Computed values

According to rSCAN, SiC (space group P63/mmc) (remark: doubtful: it includes the strain energy of another functional's geometry) has a relative energy vs. the wurtzite polymorph of 852.6 meV per atom.